1. monoclinic Ba<sub>2</sub>AuCdPb<sub>6</sub> (#8), element: Ba: a learned potential, harmonic, on a structure that the potential relaxed and DFT didn't ratio of the lowest phonon gap's upper edge to its lower (1 if there is no gap) by a learned potential 1.09, zero-point energy by a learned potential 12.7 meV per atom, vibrational entropy at 298 K by a learned potential 568 J/(mol K), mean frequency of Ba's vibrations by a learned potential 54 cm⁻¹, root-mean-square displacement of Ba along one axis at 298 K by a learned potential 0.179 Å
2. Ca2Si (Fm-3m): PET-OMAD-S (machine-learned potential) lowest optical phonon at the zone centre (negative if imaginary) 186.7 cm⁻¹, mean linear thermal expansion coefficient at 300 K 18.21 10⁻⁶/K, mean Grüneisen parameter at 300 K 1.618, heat capacity at constant pressure at 300 K 72.42 J/(mol K), entropy at 298.15 K 97.47 J/(mol K)